Calculated properties

According to optB88-vdW, tetragonal Y₂ScInO [P4/mmm] has a unit cell volume of 101.6 Å³ and a number of formula units Z of 1.
According to PBE, MnAl [Pm-3m] has a unit-cell volume of 25.64 Å³, a number of atoms in the cell of 2 and a volume per atom of 12.82 Å³.
According to PET-MAD-S 1.6+D3(BJ) (machine-learned potential), In2Ga3As5 [C2] has a unit cell volume of 490.9 Å³, a number of formula units Z of 2 and a volume per atom of 24.55 Å³.
According to r2SCAN+rVV10, monoclinic Cs₃Bi₂P₃S₁₂ [P2₁/c] has a unit cell volume of 2259 Å³ and a number of atoms in the cell of 80.